crystal & space group & functional & result \\
\hline
Y3BiO4I4 & P4mm & r2SCAN+rVV10 & cell volume V 285.8 Å³; number of formula units Z 1 \\
ReMoO6 & P6/mmm & GGA-PBE & cell volume V 359.5 Å³; number of formula units Z 3 \\
RhAl3 & P4/mmm & r²SCAN & cell volume V 59.45 Å³; number of formula units Z 1; volume per atom 14.86 Å³ \\
CeNiSi$_{2}$ & Cmcm & r²SCAN & cell volume V (16 atoms) 270.7 Å³ \\
Pb2Fe2OS2F2 & I4/mmm & r²SCAN & cell volume V (Z = 2) 296.6 Å³ \\
Ni$_{4}$AgCuSn$_{2}$ & P4/mmm & GGA-PBE & cell volume V 113.3 Å³; number of formula units Z 1; volume per atom 14.16 Å³ \\
face-centered cubic cadmium & - & PET-OMat-S (machine-learned potential) & cell volume V 90.65 Å³; number of atoms in the cell 4 \\
In12Sn6Bi & R-3m & r²SCAN & cell volume V (hexagonal axes, 57 atoms) 1655 Å³ \\